Simulation summary

With HISS, we obtain for Mo2 Ta3 in R3̄m, #166 a computed band gap of 0.0 eV. Calculations on Hf1 S1 Se7 Sn3 in P3m1, #156 (under biaxial strain of -1.2% in the (0001) plane) with r2SCAN+D3(BJ) yield a lowest optical phonon at the zone centre (negative if imaginary) of 14.52 cm⁻¹. With DFT (r2SCAN), we obtain for Ag1 F6 Pd1 Pt1 in P4₂nm, #102 an other spins edge below the valence band top of 0.98 eV and an other spins edge above the conduction band bottom of 0.50 eV. With r2SCAN+rVV10 with HSE06 band edges, we obtain for orthorhombic perovskite-type LaInO₃(001) with a Sn(100) overlayer an electron barrier of 1.48 eV. With r2SCAN+rVV10, we obtain for C₁₃H₉N₅O₂ in P1̄, #2 a shear modulus of 6.3 GPa, a Young's modulus of 16.6 GPa, a Poisson ratio of 0.32, a density of 1.61 g/cm³, a hydrostatic bulk modulus of 13.6 GPa and a universal anisotropy index of 9.1. With hybrid DFT (HSE06), we obtain for a phosphorus self-interstitial in Ga5 P3 Se3 in Pmm2, #25 a transition level above valence band (+1/-1) of 0.88 eV and a transition level below conduction band (+1/-1) of 0.71 eV. Calculations on Mo1 Ta1 W1 in P3m1, #156 with DFT (r2SCAN) yield a mean Bader basin volume (Ta) of 15.0 Å³, a mean Bader basin volume (W) of 18.0 Å³ and a mean Bader basin volume (Mo) of 16.2 Å³. With DFT (r2SCAN), we obtain for La2Cu2AsO2S in P4mm a field gradient Vzz (Cu) of -1.77 ×10²¹ V/m², a field gradient's asymmetry (Cu) of 0.67, a quadrupole coupling size (Cu) of 9.40 MHz, a highest NQR line (Cu) of 5.04 MHz, a field gradient Vzz (As) of -13.1 ×10²¹ V/m² and a field gradient's asymmetry (As) of 0.00. With HSE06 + spin-orbit coupling, we obtain for mobile electrons in mullite-type Bi₂Al₄O₉ a highest power factor over relaxation time (300 K) of 3.6 ×10¹⁰ W/(m K² s), a highest power factor over relaxation time (600 K) of 10 ×10¹⁰ W/(m K² s) and a highest power factor over relaxation time (900 K) of 19 ×10¹⁰ W/(m K² s). With DD-r2SCANH with spin-orbit coupling, we obtain for Cu3 Sc1 Se3 in R3̄, #148 a computed band gap of 1.4 eV. With DFT (r2SCAN), we obtain for La2 N3 Nb1 in C2/c, #15 a resistivity times mean free path along worst axis of 150 ×10⁻¹⁶ Ω m². Calculations on As1 Na1 O5 Ti1 in P2₁/c, #14 with DFT (r2SCAN) yield an electrons per atom (filled shells, Ti 3d) of 1.9, a band centre from the valence band top (filled shells, Ti 3d) of -2.59 eV, an electrons per atom (filled shells, As 4s) of 0.5, a band centre from the valence band top (filled shells, As 4s) of -8.24 eV, an electrons per atom (filled shells, As 4p) of 1.2 and a band centre from the valence band top (filled shells, As 4p) of -4.68 eV. Calculations on Co2AlSi in Fm-3m (+1.6% biaxial strain in the (110) plane) with MACE-MPA-0 (machine-learned potential) yield a lowest optical phonon at the zone centre (negative if imaginary) of 209.7 cm⁻¹. Calculations on Cu1 Li7 N4 Yb2 in Imm2, #44 with DFT (r2SCAN) yield a net moment of 0.0 μB per atom. Calculations on phosphorus replacing sulfur in Au3 S3 Sb1 in R3c, #161 with r2SCAN with HSE06 band edges yield an emission width at 300 K (hole capture at charge -1) of 0.23 eV. Calculations on Th2IrBr2 in R-3m with r2SCAN+rVV10 yield a states at the Fermi level per eV per atom of its element (Th 6d) of 0.84, a states at the Fermi level per eV per atom of its element (Th 5f) of 0.21, a states at the Fermi level per eV per atom of its element (Ir 5d) of 0.065 and a states at the Fermi level per eV per atom of its element (Br 4p) of 0.044. With DFT (r2SCAN), we obtain for Ag3 Fr1 P2 Rb2 in R3̄m, #166 (remark: without LO-TO splitting) a top optical phonon of 302 cm⁻¹. With DFT (r2SCAN), we obtain for BaF2 in P-62m an electrons per atom (filled shells, Ba 5p) of 5.9, a band centre from the valence band top (filled shells, Ba 5p) of -8.31 eV, an electrons per atom (filled shells, F 2p) of 5.8 and a band centre from the valence band top (filled shells, F 2p) of -0.74 eV. Calculations on Bi6 Rh1 Sr12 in R3̄, #148 with r2SCAN+rVV10 yield a magnetisation of 0.012 T and a spin polarisation at Fermi level of -19 %. Calculations on C8H20BNaO4 in P21212 with DFT (r2SCAN) yield a powder d of 0.22 pm/V, a largest d with pump and harmonic polarised alike of 0.29 pm/V and a Miller ratio of 0.153 pm/V. Calculations on Cr1 Fe2 O6 in R3m, #160 with r2SCAN+U yield an energy of formation of -1.6 eV per atom. With r2SCAN+rVV10, we obtain for TiH₂(101) on an YSb(100) substrate a work of separation of 1.09 J/m², a shortest distance across of 2.22 Å and a contact potential of 0.20 eV. With hybrid DFT (HSE06), we obtain for ordered YTa₀.₅Nb₀.₅Pb in P4̄m2, #115 a density of states within about 0.2 eV of the Fermi level of 0.741 states/eV per atom. Calculations on C3 Nb2 Sc1 in Pnma, #62 with DFT (r2SCAN) yield a mean Bader basin volume (Sc) of 8.5 Å³, a mean Bader basin volume (Nb) of 11.1 Å³ and a mean Bader basin volume (C) of 12.8 Å³. Calculations on Gd1 K1 O2 in R3̄m, #166 with r2SCAN+U, at the ground state's structure yield an estimated depth of Ce³⁺'s 5d level below the conduction band of 0.19 eV. With DFT (r2SCAN), we obtain for Mg1 Pd2 Sc2 Zn2 in C2/m, #12 a mean Bader basin volume (Sc) of 12.0 Å³, a mean Bader basin volume (Mg) of 6.2 Å³, a mean Bader basin volume (Pd) of 27.4 Å³ and a mean Bader basin volume (Zn) of 18.5 Å³. With DFT (LDA), we obtain for Mo1 Te2 in P2₁/m, #11 a density of states within about 0.4 eV of the Fermi level of 0.377 states/eV per atom. Calculations on Fe1 Hf1 Zr1 in C2/m, #12 with DFT (r2SCAN) yield a mean Bader basin volume (Hf) of 17.9 Å³, a mean Bader basin volume (Zr) of 18.5 Å³ and a mean Bader basin volume (Fe) of 19.8 Å³. Calculations on Na6I5Cl in C2/m with r2SCAN+rVV10 yield a volume of 31 Å³ per atom. Calculations on GeS(100) on a Ba₃As₁₄(001) substrate with r2SCAN+rVV10 yield a work of separation of 0.204 J/m², a shortest distance across of 3.38 Å and an interface dipole of 0.234 eV. With r2SCAN+rVV10, we obtain for Cs2 Ni1 Te2 in Immm, #71 an electron density of states mass of 3.0 m_e, an effective density of conduction states at 300 K of 1.3e+20 per cm³, a distance to the next conduction band of 1.49 eV, a hole mass of 2.0 m_e, a hole density of states mass of 2.5 m_e and an effective density of valence states at 300 K of 9.7e+19 per cm³. Calculations on Au3 Ga8 Mg3 in Immm, #71 with DFT (r2SCAN) yield an absorption of a small sphere in water (400 to 700 nm) of 8.6 μm²/μm³ and an absorption of a small sphere in water (700 to 1350 nm) of 2.6 μm²/μm³.